First-principles data

- Ir4ZnAl3 (R-3m): r2SCAN zz component of the Zn electric-field-gradient tensor in its principal axis system 0.38 ×10²¹ V/m², EFG asymmetry parameter η at the Zn site 0.00, absolute value of eQV_zz/h at the zinc nucleus 1.12 MHz, highest NQR transition frequency for Zn 0.336 MHz